| Formula | Symmetry | Method | Result |
|---|---|---|---|
| AlB2P3 | P-3m1 | r2SCAN+D3(BJ) | cell volume (12 atoms) 191.5 Å³ |
| orthorhombic SiBPO6 | Fdd2, No. 43 | r2SCAN0 | cell volume (Z = 8) 839.5 Å³ |
| monoclinic In3GaAl2AsP5 | Cm, No. 8 | PBEsol | cell volume (24 atoms) 555.4 Å³ |
| tetragonal GeSi2 | I41/amd, No. 141 | SOGGA11 | cell volume 248.9 Å³; number of formula units Z 4 |
| AgNi3In | C2/m | PBEsol | cell volume (20 atoms) 272.6 Å³; volume per atom 13.63 Å³ |
| monoclinic CsYP2O7 (cesium yttrium diphosphate) | P21/c, No. 14 | r2SCAN | cell volume 741.4 Å³; number of atoms in the cell 44 |
| MgMoO4 | F-43m | PBE | cell volume (Z = 4) 637.2 Å³ |
| triclinic Sr4Br3ClI4 | P1, No. 1 | r2SCAN+rVV10 | cell volume 489.6 Å³; number of atoms in the cell 12; volume per atom 40.80 Å³ |